Simulation summary

[r2SCAN+U] bismuth nickel indium oxide (BiNiIn2O6) [R3], at 300 K: phonon frequency below which 50% of the heat is carried for a grain size of 100 nm = 56 cm⁻¹, phonon frequency below which 90% of the heat is carried for a grain size of 100 nm = 170 cm⁻¹
[r²SCAN] columbite-type MgV2O6 [Pbcn], at 600 K: phonon frequency below which 50% of the heat is carried for a grain size of 100 nm = 99 cm⁻¹, phonon frequency below which 90% of the heat is carried for a grain size of 100 nm = 349 cm⁻¹
[r²SCAN] scandium indium oxide (Sc2In4O9) [P-3c1], at 300 K: phonon frequency below which 50% of the heat is carried for a grain size of 100 nm = 77 cm⁻¹, phonon frequency below which 90% of the heat is carried for a grain size of 100 nm = 171 cm⁻¹
[r²SCAN] SrGeS2 [Pm], at 600 K: phonon frequency below which 50% of the heat is carried for a grain size of 100 nm = 62 cm⁻¹, phonon frequency below which 90% of the heat is carried for a grain size of 100 nm = 154 cm⁻¹
[r²SCAN] Ca3GaN3 [Cmcm], at 600 K: phonon frequency below which 50% of the heat is carried for a grain size of 100 nm = 90 cm⁻¹, phonon frequency below which 90% of the heat is carried for a grain size of 100 nm = 320 cm⁻¹
[r²SCAN] alpha-lanthanum disulfide [P2_1/c], at 600 K: phonon frequency below which 50% of the heat is carried for a grain size of 100 nm = 64 cm⁻¹, phonon frequency below which 90% of the heat is carried for a grain size of 100 nm = 144 cm⁻¹
[r2SCAN+rVV10] Tl2ZrS3 [P21/m], at 300 K: phonon frequency below which 50% of the heat is carried for a grain size of 100 nm = 41 cm⁻¹, phonon frequency below which 90% of the heat is carried for a grain size of 100 nm = 203 cm⁻¹
[r²SCAN] LiMnAs [P4/nmm], at 300 K: phonon frequency below which 50% of the heat is carried for a grain size of 100 nm = 85 cm⁻¹, phonon frequency below which 90% of the heat is carried for a grain size of 100 nm = 227 cm⁻¹
[r2SCAN+rVV10] barium strontium magnesium arsenide (BaSrMgAs2) [Cmc2_1], at 300 K: phonon frequency below which 50% of the heat is carried for a grain size of 100 nm = 50 cm⁻¹, phonon frequency below which 90% of the heat is carried for a grain size of 100 nm = 111 cm⁻¹
[r²SCAN] MgAl2SiN4 [I-42m], at 300 K: phonon frequency below which 50% of the heat is carried for a grain size of 100 nm = 231 cm⁻¹, phonon frequency below which 90% of the heat is carried for a grain size of 100 nm = 424 cm⁻¹
[r2SCAN+U] terbium orthoferrite [Pnma], at 300 K: phonon frequency below which 50% of the heat is carried for a grain size of 100 nm = 77 cm⁻¹, phonon frequency below which 90% of the heat is carried for a grain size of 100 nm = 290 cm⁻¹
[r²SCAN] sodium erbium oxide (NaErO2) [R-3m], at 600 K: phonon frequency below which 50% of the heat is carried for a grain size of 100 nm = 98 cm⁻¹, phonon frequency below which 90% of the heat is carried for a grain size of 100 nm = 199 cm⁻¹